| crystal | space group | functional | result |
|---|---|---|---|
| Ti2Zn2C | R-3m | DFT-r2SCAN | absolute value of the nuclear quadrupole coupling constant of zinc 13.7 MHz; maximum zinc nuclear quadrupole resonance (NQR) frequency 4.11 MHz; Vzz at the C nucleus 0.47 ×10²¹ V/m²; EFG asymmetry parameter η at the C site 0.00 |
| Al2Au6Mn | C2/m | DFT-r2SCAN | absolute value of the nuclear quadrupole coupling constant of aluminum 2.58 MHz; maximum aluminum nuclear quadrupole resonance (NQR) frequency 0.705 MHz |
| SrPdNpO6 | P-31c | DFT-r2SCAN | absolute value of the nuclear quadrupole coupling constant of oxygen 6.90 MHz; maximum oxygen nuclear quadrupole resonance (NQR) frequency 2.01 MHz |
| CsAsTeO6 | P312 | DFT-r2SCAN | absolute value of the nuclear quadrupole coupling constant of oxygen 7.30 MHz; maximum oxygen nuclear quadrupole resonance (NQR) frequency 1.95 MHz |
| Cd2BiLuO6 | R-3 | DFT-r2SCAN | absolute value of the nuclear quadrupole coupling constant of oxygen 5.00 MHz; maximum oxygen nuclear quadrupole resonance (NQR) frequency 1.44 MHz |
| RuCoLa2Si2 | P-4m2 | DFT-r2SCAN | absolute value of the nuclear quadrupole coupling constant of cobalt 53.4 MHz; maximum cobalt nuclear quadrupole resonance (NQR) frequency 11.5 MHz; Vzz at the Ru nucleus -1.12 ×10²¹ V/m²; EFG asymmetry parameter η at the Ru site 0.00; absolute value of the nuclear quadrupole coupling constant of ruthenium 12.4 MHz; maximum ruthenium nuclear quadrupole resonance (NQR) frequency 3.73 MHz |
| La2Ru2Ir3B4 | Fmmm | DFT-r2SCAN | absolute value of the nuclear quadrupole coupling constant of ruthenium 79.7 MHz; maximum ruthenium nuclear quadrupole resonance (NQR) frequency 23.5 MHz; Vzz at the B nucleus 0.74 ×10²¹ V/m²; EFG asymmetry parameter η at the B site 0.59; absolute value of the nuclear quadrupole coupling constant of boron 0.730 MHz; maximum boron nuclear quadrupole resonance (NQR) frequency 0.385 MHz |
| Pt2TiCa | P4/mmm | DFT-r2SCAN | absolute value of the nuclear quadrupole coupling constant of titanium 11.2 MHz; maximum titanium nuclear quadrupole resonance (NQR) frequency 2.39 MHz |
| CuPt7Ca2P3 | I-4m2 | DFT-r2SCAN | absolute value of the nuclear quadrupole coupling constant of copper 6.00 MHz; maximum copper nuclear quadrupole resonance (NQR) frequency 3.00 MHz |
| Ga3ZnCu4Ca2 | P-4m2 | DFT-r2SCAN | absolute value of the nuclear quadrupole coupling constant of zinc 6.31 MHz; maximum zinc nuclear quadrupole resonance (NQR) frequency 1.89 MHz |
| TaNbP3O12 | R3c | DFT-r2SCAN | absolute value of the nuclear quadrupole coupling constant of niobium 99.1 MHz; maximum niobium nuclear quadrupole resonance (NQR) frequency 16.5 MHz; Vzz at the P nucleus -2.07 ×10²¹ V/m²; EFG asymmetry parameter η at the P site 0.13 |
| WCaLiF8 | I-4 | r²SCAN+U | absolute value of the nuclear quadrupole coupling constant of calcium 1.72 MHz; maximum calcium nuclear quadrupole resonance (NQR) frequency 0.368 MHz; Vzz at the W nucleus 11.2 ×10²¹ V/m²; EFG asymmetry parameter η at the W site 0.00 |
| MnAg3S4 | I-42m | DFT-r2SCAN | absolute value of the nuclear quadrupole coupling constant of sulfur 6.03 MHz; maximum sulfur nuclear quadrupole resonance (NQR) frequency 3.04 MHz |
| AuNa2As | Cmcm | DFT-r2SCAN | absolute value of the nuclear quadrupole coupling constant of arsenic 69.4 MHz; maximum arsenic nuclear quadrupole resonance (NQR) frequency 34.8 MHz |
| ZnMg2SrSi | I4mm | DFT-r2SCAN | absolute value of the nuclear quadrupole coupling constant of magnesium 4.28 MHz; maximum magnesium nuclear quadrupole resonance (NQR) frequency 1.22 MHz; Vzz at the Zn nucleus -5.25 ×10²¹ V/m²; EFG asymmetry parameter η at the Zn site 0.00; absolute value of the nuclear quadrupole coupling constant of zinc 15.5 MHz; maximum zinc nuclear quadrupole resonance (NQR) frequency 4.65 MHz |
| AlIn4Mg2Ba | R-3m | DFT-r2SCAN | absolute value of the nuclear quadrupole coupling constant of magnesium 1.51 MHz; maximum magnesium nuclear quadrupole resonance (NQR) frequency 0.454 MHz; Vzz at the Al nucleus -2.46 ×10²¹ V/m²; EFG asymmetry parameter η at the Al site 0.00; absolute value of the nuclear quadrupole coupling constant of aluminum 8.73 MHz; maximum aluminum nuclear quadrupole resonance (NQR) frequency 2.62 MHz |
| Sr2Au4Sn3Sb | P-4m2 | DFT-r2SCAN | absolute value of the nuclear quadrupole coupling constant of antimony 165 MHz; maximum antimony nuclear quadrupole resonance (NQR) frequency 49.4 MHz |
| C21H15F2NO | P2_1 | r²SCAN+rVV10 | absolute value of the nuclear quadrupole coupling constant of nitrogen 4.92 MHz; maximum nitrogen nuclear quadrupole resonance (NQR) frequency 4.08 MHz |
| AlPd2MgSr2 | Ibam | DFT-r2SCAN | absolute value of the nuclear quadrupole coupling constant of magnesium 1.94 MHz; maximum magnesium nuclear quadrupole resonance (NQR) frequency 0.520 MHz; Vzz at the Pd nucleus -2.51 ×10²¹ V/m²; EFG asymmetry parameter η at the Pd site 0.93; absolute value of the nuclear quadrupole coupling constant of palladium 40.1 MHz; maximum palladium nuclear quadrupole resonance (NQR) frequency 10.7 MHz |
| ordered CaPd2Sb1.5As0.5 | P-4m2 | DFT-r2SCAN | absolute value of the nuclear quadrupole coupling constant of arsenic 79.3 MHz; maximum arsenic nuclear quadrupole resonance (NQR) frequency 39.6 MHz |
| Ga2ZnPt | Cmcm | DFT-r2SCAN | absolute value of the nuclear quadrupole coupling constant of gallium 15.0 MHz; maximum gallium nuclear quadrupole resonance (NQR) frequency 7.71 MHz |
| PtMgAsO6 | P-31c | DFT-r2SCAN | absolute value of the nuclear quadrupole coupling constant of arsenic 24.1 MHz; maximum arsenic nuclear quadrupole resonance (NQR) frequency 12.1 MHz; Vzz at the O nucleus -11.3 ×10²¹ V/m²; EFG asymmetry parameter η at the O site 0.58; absolute value of the nuclear quadrupole coupling constant of oxygen 6.98 MHz; maximum oxygen nuclear quadrupole resonance (NQR) frequency 1.98 MHz |
| PdTi6Ge2 | P-62m | DFT-r2SCAN | absolute value of the nuclear quadrupole coupling constant of germanium 41.3 MHz; maximum germanium nuclear quadrupole resonance (NQR) frequency 6.88 MHz |
| TaAmAlO5 | C2/c | DFT-r2SCAN | absolute value of the nuclear quadrupole coupling constant of tantalum 1416 MHz; maximum tantalum nuclear quadrupole resonance (NQR) frequency 292 MHz |
| CuCr(NH3)4O4 | C2/c | r²SCAN+U+rVV10 | absolute value of the nuclear quadrupole coupling constant of chromium 2.01 MHz; maximum chromium nuclear quadrupole resonance (NQR) frequency 1.08 MHz |
| AlGaPd2Sr | P4/nmm | DFT-r2SCAN | absolute value of the nuclear quadrupole coupling constant of gallium 11.2 MHz; maximum gallium nuclear quadrupole resonance (NQR) frequency 5.62 MHz; Vzz at the Al nucleus -0.28 ×10²¹ V/m²; EFG asymmetry parameter η at the Al site 0.00; absolute value of the nuclear quadrupole coupling constant of aluminum 1.00 MHz; maximum aluminum nuclear quadrupole resonance (NQR) frequency 0.301 MHz |
| SnHfSr2O6 | P2_1/c | DFT-r2SCAN | absolute value of the nuclear quadrupole coupling constant of hafnium 159 MHz; maximum hafnium nuclear quadrupole resonance (NQR) frequency 33.0 MHz; Vzz at the Sn nucleus 0.73 ×10²¹ V/m²; EFG asymmetry parameter η at the Sn site 0.37 |
| La3NiPt2Sn3 | P-62m | DFT-r2SCAN | absolute value of the nuclear quadrupole coupling constant of nickel 11.0 MHz; maximum nickel nuclear quadrupole resonance (NQR) frequency 5.52 MHz; Vzz at the Sn nucleus 9.02 ×10²¹ V/m²; EFG asymmetry parameter η at the Sn site 0.65 |
| ThHTeBr | R3m | r²SCAN+rVV10 | absolute value of the nuclear quadrupole coupling constant of hydrogen 0.031 MHz; maximum hydrogen nuclear quadrupole resonance (NQR) frequency 0.023 MHz; Vzz at the Te nucleus 2.67 ×10²¹ V/m²; EFG asymmetry parameter η at the Te site 0.00; Vzz at the Br nucleus 1.05 ×10²¹ V/m²; EFG asymmetry parameter η at the Br site 0.00 |
| MgMnO5As | P2_12_12_1 | r²SCAN+U | absolute value of the nuclear quadrupole coupling constant of manganese 10.8 MHz; maximum manganese nuclear quadrupole resonance (NQR) frequency 2.94 MHz; Vzz at the As nucleus 6.35 ×10²¹ V/m²; EFG asymmetry parameter η at the As site 0.74; absolute value of the nuclear quadrupole coupling constant of arsenic 47.7 MHz; maximum arsenic nuclear quadrupole resonance (NQR) frequency 25.9 MHz |
| Ca2Ni3AlP4 | P-4m2 | DFT-r2SCAN | absolute value of the nuclear quadrupole coupling constant of aluminum 1.12 MHz; maximum aluminum nuclear quadrupole resonance (NQR) frequency 0.337 MHz |
| Ti2Ta4Nb | P-1 | DFT-r2SCAN | absolute value of the nuclear quadrupole coupling constant of niobium 22.2 MHz; maximum niobium nuclear quadrupole resonance (NQR) frequency 3.59 MHz |